Simulation summary

compound  space group  functional  constant-pressure heat capacity at 300 K from a machine-learning potential [J/(mol K)]
NiVP  No. 189  a learned potential, quasi-harmonic to first order, at constant pressure, on a structure that the potential relaxed and DFT didn't  66.0
Fe<sub>2</sub>ZnTe<sub>4</sub>O<sub>12</sub>  No. 122  a learned potential, quasi-harmonic to first order, at constant pressure, on a structure that the potential relaxed and DFT didn't  365
CsCaOs4P4  P4/mmm  PET-OMAD, quasi-harmonic to first order, at constant pressure (on a structure that the potential relaxed and DFT didn't)  225
RbPd5P3  Cmcm  a learned potential, quasi-harmonic to first order, at constant pressure, on a structure that the potential relaxed and DFT didn't  215.1
Tb2RhSi3  Fmmm  a learned potential, quasi-harmonic to first order, at constant pressure, on a structure that the potential relaxed and DFT didn't  136.2
Sn<sub>4</sub>Ti<sub>2</sub>Zr<sub>3</sub>  No. 193  a learned potential, quasi-harmonic to first order, at constant pressure, on a structure that the potential relaxed and DFT didn't  216.0
Ni4BeB4  Immm  a learned potential, quasi-harmonic to first order, at constant pressure, on a structure that the potential relaxed and DFT didn't  169.2
Ga<sub>3</sub>Zr<sub>5</sub>H  No. 193  a learned potential, quasi-harmonic to first order, at constant pressure, on a structure that the potential relaxed and DFT didn't  208.8